DFT results

HSE06 predicts that KBiCu2F8 (I422) has a sizes of the largest moments within atomic spheres (Cu) of 0.81 μB.
r2SCAN gives BaMgOS (P63mc) a static dielectric constant of 9.
PBEsol predicts that D022 niobium trialuminide (under uniaxial strain of -1% in the [100] direction) has a volume of 16 Å³ per atom.
r2SCAN gives Ag2TeS (P21) a nearest neighbours (Ag–S) of 2.43 Å and a nearest neighbours (Te–S) of 2.48 Å.
r2SCAN gives Ti3Ir2Zn3 (P-62m) a mean Bader basin volume (Ti) of 10.0 Å³, a mean Bader basin volume (Ir) of 22.2 Å³ and a mean Bader basin volume (Zn) of 16.9 Å³.
r2SCAN gives BaPt3 (R-3m) (uniaxial strain ∥ [11-20]: -4.5%, transverse dimensions constant) (remark: without LO-TO splitting) a highest zone-center phonon frequency of 208 cm⁻¹.
r2SCAN gives the VPd (1 1 0) surface (Pnma) (9.8 Å thin film) (remark: doubtful: the cells may be in different spin or electronic states, so their differences needn't come from the stated change) a work function of 4.0 eV.
r²SCAN + SOC gives hole-type charge carriers in SbAsTe3 (C2/m) (remark: The undoped crystal's own electrons and holes change the coefficient by 10 μV/K or more up to 10¹⁸ per cm³ at 300 K, up to 10¹⁹ at 600 K and up to 10²⁰ at 900 K, and the second set's often at heavier doping and lower temperature too. Those values, of which some even have their sign reversed, hang on the gap, and on giving electrons and holes the same relaxation time. r2SCAN usually makes a gap too narrow. HSE06 gives these bands a gap of 0.35 eV) a Seebeck coefficient at 900 K (doping 1e+18 per cm³) of -61 μV/K, a Seebeck coefficient at 900 K (doping 1e+19 per cm³) of -29 μV/K, a Seebeck coefficient at 900 K (doping 1e+20 per cm³) of 171 μV/K and a Seebeck coefficient at 900 K (doping 1e+21 per cm³) of 129 μV/K.